CrH3 (Pm-3m) was studied in r²SCAN-L, where its calculated band gap equals 0.00 eV.
Within r²SCAN + SOC, tetragonal FeNbHf2 (P4/mmm) is found to have an orbital moments (spins along c, Fe) of 0.019 μB.
non-crystalline germanium-antimony-tellurium (7 at.% Ge, 25 at.% Sb and 68 at.% Te) was studied in r²SCAN+rVV10 (remark: a learned potential made the glass), where its density equals 5.79 g/cm³.
Within r²SCAN+rVV10, R-3c Al2O3(01-12) on R-3m LiRhO2(0001) is found to have a work of separation of 1.14 J/m², a shortest distance across of 1.79 Å and an interface dipole of 2.56 eV.
orthorhombic Sn3PbCd4S8 (Pmm2) was studied in r2SCAN (remark: doubtful: the gap is so narrow that the bands may be inverted), where its hole mass (harmonic mean over directions) equals 0.286 m_e.
Holes in orthorhombic ZnK2Ge2O6 (C2221) was studied in r²SCAN + SOC, where its Seebeck coefficient at 600 K (doping 1e+18 per cm³) equals 769 μV/K, its Seebeck coefficient at 600 K (doping 1e+19 per cm³) equals 570 μV/K, its Seebeck coefficient at 600 K (doping 1e+20 per cm³) equals 373 μV/K and its Seebeck coefficient at 600 K (doping 1e+21 per cm³) equals 184 μV/K.
monoclinic ZnCuS2O8 (C2/m) (+2.25% biaxial strain in (001), no Poisson relaxation) was studied in HISS, where its magnetic moment equals 0.08 μB/atom.
Within r2SCAN, tetragonal CrPdGeO6 (P42nm) is found to have a bulk over shear modulus of 2.31, a longitudinal sound speed of 7.98 km/s, a transverse sound speed of 4.18 km/s, a mean sound speed of 4.68 km/s, a Debye temperature of 652 K and a minimum lattice thermal conductivity of 2.0 W/(m K).